Simulation summary

| Crystal | Space group | System | Theory | Surface ionisation energy [eV] |
|---|---|---|---|---|
| MgPbSnS3 | P3m1 | (11-20) surface, 5.9 Å film | HISS | 4.67 |
| (100)-oriented SrCaSn surface | No. 62 | - | r²SCAN+rVV10 | 2.44 |